Computed values

Crystal & Symmetry & Functional & Result \\
\hline
MgCu3S4 & P4mm & SevenNet-l3i5 (machine-learned potential) & volume of the conventional unit cell 144.5 Å³; number of atoms in the cell 8; volume per atom 18.06 Å³ \\
Ca4Ag2Sn & R-3m & r²SCAN & volume of the unit cell (hexagonal axes) 607.3 Å³; number of atoms in the cell 21 \\
Se$_{2}$S & C2 & HSE & volume of the conventional unit cell (6 atoms) 202.0 Å³ \\
WCu4 & I4/m & HSE & conventional cell volume 126.4 Å³; number of formula units Z 2; volume per atom 12.64 Å³ \\
ZrTiS$_{4}$ & P-4m2 & GGA-PBEsol & unit cell volume 112.6 Å³; number of formula units Z 1 \\
VIn$_{15}$Sb$_{8}$P$_{8}$ & C2 & r2SCAN+rVV10 & volume of the conventional unit cell (64 atoms) 1877 Å³ \\
D022 NbAl$_{3}$ & I4/mmm & HISS & unit cell volume (8 atoms) 124.8 Å³ \\
CsNa$_{2}$Bi & Fm-3m & PBEsol+D3 & unit cell volume (Z = 4) 525.7 Å³ \\
Ta$_{3}$WCr$_{8}$ & P3m1 & r²SCAN & unit cell volume (12 atoms) 161.8 Å³ \\
Al7Sb5As2 & R3m & r²SCAN & conventional cell volume (hexagonal axes, 42 atoms) 1159 Å³ \\
Hf$_{2}$TiO$_{6}$ & C2/c & r²SCAN & conventional cell volume 406.8 Å³; number of atoms in the cell 36; volume per atom 11.30 Å³ \\
Sc$_{3}$CuAl$_{2}$ & P4/mmm & SevenNet-0 (machine-learned potential) & unit cell volume (6 atoms) 112.3 Å³; volume per atom 18.72 Å³ \\
NbAs$_{2}$ & C2/m & GGA-PBEsol & unit-cell volume (12 atoms) 212.4 Å³; volume per atom 17.70 Å³ \\
BeMg$_{3}$S$_{3}$Se & R3m & GGA-PBEsol & unit cell volume (hexagonal axes) 508.8 Å³; number of formula units Z 3 \\
Au$_{2}$Sn & I4/mmm & r²SCAN & unit cell volume (6 atoms) 120.7 Å³ \\
ScLiSTe & Pmm2 & PET-OMAD-S (machine-learned potential) & cell volume V (Z = 1) 86.82 Å³ \\